hexagonal ErAgGe (P$\bar{6}$2m)
functional: r2SCAN
bulk modulus: 96 GPa

monoclinic Mg$_{4}$STe$_{3}$ (Cm)
functional: PBEsol
hole mass (harmonic mean over directions): 0.452 m_e
shear modulus (Hill average): 12.87 GPa
Young's modulus (Hill average): 34.86 GPa
Poisson's ratio (Hill average): 0.355
longitudinal speed of sound in a polycrystal: 4.034 km/s

TaGe2 on InP(110)
functional: r²SCAN with HSE06 band edges
remark: this method failed a lab check: a barrier's change between two contacts on one III–V crystal; this method failed a lab check: a barrier's change between two nitrides or other such compounds on Si or Ge
electron barrier: 0.26 eV
hole barrier: 1.07 eV

tetragonal Au$_{12}$In$_{3}$Al (P4/mmm)
functional: r2SCAN
mean Bader basin volume (Au): 19.4 Å³
mean Bader basin volume (In): 15.5 Å³
mean Bader basin volume (Al): 8.2 Å³

tetragonal CaLa$_{2}$S$_{2}$F$_{4}$ (I4/mmm), T/K = 600
functional: r2SCAN
median free path (heat carriers): 7.8 nm
median speed (heat carriers): 2.9 km/s
median lifetime (heat carriers): 2.8 ps

monoclinic Mn$_{5}$AuCl$_{12}$ (C2/m)
functional: r²SCAN+U+rVV10
sizes of spin moments (with spin-orbit coupling, Mn): 4.48 μB
sizes of spin moments (with spin-orbit coupling, Au): 0.43 μB

ScGa2Ge (P4/mmm)
functional: r2SCAN
remark: metallic, and in good metals electrons carry most of the heat
bulk over shear modulus: 2.71
longitudinal sound speed: 4.51 km/s
transverse sound speed: 2.24 km/s
mean sound speed: 2.52 km/s
Debye temperature: 290 K
minimum lattice thermal conductivity: 0.75 W/(m K)

trigonal MgCd$_{3}$Te$_{4}$ (P3m1), +2% [1$\bar{1}$00] uniaxial strain
functional: PBEsol
calculated smallest direct gap: 0.901 eV

rhombohedral Ca$_{8}$LaPt$_{6}$ (R$\bar{3}$)
functional: r2SCAN
resistivity times mean free path along worst axis: 35.8 ×10⁻¹⁶ Ω m²

monoclinic K$_{3}$NdPm$_{2}$Te$_{6}$ (C2/m)
functional: r²SCAN+rVV10
mean electron mass: 0.48 electron masses

monoclinic Cu$_{6}$AuZn$_{2}$ (C2/m)
functional: r2SCAN
shear modulus: 41.6 GPa
Young's modulus: 114 GPa
Poisson ratio: 0.37
density: 10.4 g/cm³
hydrostatic bulk modulus: 149 GPa
universal anisotropy index: 2.5

(11$\bar{2}$0)-oriented rhombohedral Hg$_{2}$Zn$_{3}$SeTe$_{4}$ surface (R3m), 6.5 Å thick film
functional: HISS
calculated smallest direct gap: 2.188 eV

rhombohedral Cs$_{3}$(B$_{12}$H$_{12}$)Cl (R$\bar{3}$m), free carriers (electrons)
functional: HSE06 with spin–orbit coupling
highest power factor over relaxation time (300 K): 4.3 ×10¹⁰ W/(m K² s)
highest power factor over relaxation time (600 K): 16 ×10¹⁰ W/(m K² s)
highest power factor over relaxation time (900 K): 31 ×10¹⁰ W/(m K² s)

monoclinic Ca$_{2}$Sn$_{3}$O$_{8}$ (C2/m)
functional: r2SCAN
net moment: 0.00 μB per atom

monoclinic BaNi$_{2}$Bi$_{2}$ (C2/m)
functional: r2SCAN
states at Fermi level with spin-orbit coupling: 0.74 per eV per atom

tetragonal MgZrPd$_{2}$Sb$_{2}$ (I$\bar{4}$2d)
functional: r2SCAN
mean Bader charge (Mg): 1.63 e
mean Bader charge (Zr): 1.69 e
mean Bader charge (Pd): -1.20 e
mean Bader charge (Sb): -0.46 e

cubic Ba$_{2}$CrSbO$_{6}$ (Fm$\bar{3}$m), biaxially strained by +1.5% in the (111) plane
functional: r2SCAN
volume: 13.4 Å³ per atom

rhombohedral Mg$_{7}$S$_{5}$SeTe (R3m)
functional: PBEsol
energy of formation: -1.28 eV per atom

CsTlCu2Br3Cl (P1), +2.4% biaxial strain in the (001) plane
functional: PBEsol
energy relative to the unstrained cell: 1.565 meV/atom
mean in-plane stress, positive in tension: 0.297 GPa

monticellite (CaMgSiO$_{4}$), holes in the valence band
functional: r²SCAN with spin–orbit coupling
Seebeck coefficient at 300 K (doping 1e+18 per cm³): 745 μV/K
Seebeck coefficient at 300 K (doping 1e+19 per cm³): 547 μV/K
Seebeck coefficient at 300 K (doping 1e+20 per cm³): 350 μV/K
Seebeck coefficient at 300 K (doping 1e+21 per cm³): 166 μV/K

NaLiBe2As2 (P-3m1)
functional: r²SCAN+rVV10
remark: doubtful: it includes the strain energy of another functional's geometry
energy of formation: -0.55 eV per atom

hexagonal Cd$_{3}$Y$_{3}$RhCuZn (P$\bar{6}$2c)
functional: MACE-MPA-0 (machine-learned potential)
elastic constant C44: 44.65 GPa
Poisson's ratio (Hill average): 0.324
longitudinal speed of sound in a polycrystal: 3.889 km/s
transverse speed of sound in a polycrystal: 1.986 km/s
elastic Debye temperature: 238.0 K

tetragonal Ta$_{3}$Mo$_{2}$Rh (P4/mmm)
functional: SG4
calculated band gap: 0.00 eV

Cs2Cu2ZrSe4 (C222)
functional: r²SCAN+rVV10
mean electron mass: 0.63 electron masses